Calculated properties

compound; space group; theory; remark; result
trigonal MnNi₂Pt₃; P3̄m1, no. 164; DFT (r2SCAN); -; "unit cell volume (Z = 2) 166.2 Å³; volume per atom 13.85 Å³"
cubic CaGeO3 perovskite; Pm-3m; DFT-LDA; -; "unit cell volume 50.43 Å³; number of atoms in the cell 5; volume per atom 10.09 Å³"
monoclinic neodymium orthoantimonate; C2/c, no. 15; DFT (r2SCAN); -; volume of the unit cell (24 atoms) 321.1 Å³
rhombohedral Mg₂NiPdSb₂; R3m, no. 160; r2SCAN+rVV10; -; conventional cell volume (hexagonal axes, Z = 3) 348.1 Å³
Ba6BiSb2I3; C2/m; r2SCAN+rVV10; -; "volume of the unit cell 1092 Å³; number of formula units Z 2"
Y3PdO; Pnma; DFT (r2SCAN); -; "volume of the unit cell (Z = 4) 414.6 Å³; volume per atom 20.73 Å³"
rhombohedral NaTiNI; R3m, no. 160; DFT (PBEsol); -; "volume of the conventional unit cell (hexagonal axes) 213.6 Å³; number of formula units Z 3; volume per atom 17.80 Å³"
orthorhombic TaTi₂C; Cmmm, no. 65; DFT (PBEsol); -; "unit-cell volume 112.3 Å³; number of formula units Z 2"
tetragonal In₃GaP₄; P4̄m2, no. 115; DFT-LDA; -; "cell volume 188.3 Å³; number of formula units Z 1"
SrPbO2; P21/m; rev-vdW-DF2; -; unit cell volume (Z = 2) 156.7 Å³
CuBiSCl2; Cmcm; PBE+D3(BJ); -; "volume of the conventional unit cell 426.0 Å³; number of formula units Z 4"
orthorhombic CuInHfS₃; Cmcm, no. 63; DFT (r2SCAN); -; "volume of the unit cell (Z = 4) 502.1 Å³; volume per atom 20.92 Å³"
Sc4S3O4; Amm2; DFT (r2SCAN); -; "unit cell volume 311.2 Å³; number of formula units Z 2"
tetragonal Co₂NiCuN; P4/mmm, no. 123; DFT (r2SCAN); -; "volume of the conventional unit cell 51.50 Å³; number of formula units Z 1"
rhombohedral Zr₂Pt₃Al; R3̄m, no. 166; DFT (r2SCAN); -; "unit cell volume (hexagonal axes) 307.6 Å³; number of atoms in the cell 18"
trigonal ordered GaTe₀.₂₅Se₀.₂₅S₀.₅; P3m1, no. 156; DFT-LDA; -; unit cell volume (8 atoms) 184.8 Å³
rhombohedral Zr₂CSb; R3̄m, no. 166; MS1; -; "cell volume V (hexagonal axes) 217.3 Å³; number of atoms in the cell 12"
InGa3Sb4; P-43m; PET-OMat-S+D3(BJ) (machine-learned potential); -; "unit-cell volume 242.4 Å³; number of formula units Z 1"
Ba2ZrTiS6; P-3m1; PET-OMAD-S (machine-learned potential); -; "cell volume V 233.3 Å³; number of formula units Z 1"
BaCaF2; C2/m; r2SCAN+SOC; -; "volume of the conventional unit cell 210.4 Å³; number of formula units Z 2; volume per atom 26.30 Å³"
triclinic Cu₁₆InB₁₅Se₁₆S₁₆; P1, no. 1; r2SCANh; -; "unit-cell volume 1012 Å³; number of atoms in the cell 64; volume per atom 15.82 Å³"
Zr2Ru5Si3; R-3m; DFT (r2SCAN); -; unit cell volume (hexagonal axes, 30 atoms) 427.5 Å³
tetragonal ZrTiGe; I4/mmm, no. 139; optB88-vdW; -; cell volume (Z = 4) 218.6 Å³
Ca3AsSb; Pmm2; DFT (PBE); -; cell volume V (Z = 1) 183.4 Å³
half-Heusler MnCoSb; F4̄3m, no. 216; DFT (r2SCAN); doubtful; cell volume (Z = 4) 199.8 Å³
ZrMoSi; Pnma; DFT (r2SCAN); -; conventional cell volume (12 atoms) 202.3 Å³
monoclinic Cu2SiS3; Cc; MACE-MPA-0 (machine-learned potential); -; unit-cell volume (24 atoms) 426.4 Å³
tetragonal ordered HgTe₀.₂₅S₀.₇₅; I4̄2m, no. 121; r2SCAN+rVV10; -; unit cell volume (16 atoms) 443.0 Å³
AlTi3Sn7SbO16; C2/m; DFT (r2SCAN); -; volume of the conventional unit cell (Z = 4) 1681 Å³
Ge7C5; R3; DFT (PBEsol); -; "unit-cell volume (hexagonal axes, Z = 3) 488.8 Å³; volume per atom 13.58 Å³"
orthorhombic tin disulfide; Pnnm, no. 58; r2SCAN+rVV10; -; "unit-cell volume 134.7 Å³; number of atoms in the cell 6"
rock-salt titanium carbide; -; DFT (r2SCAN); -; "cell volume 81.06 Å³; number of formula units Z 4"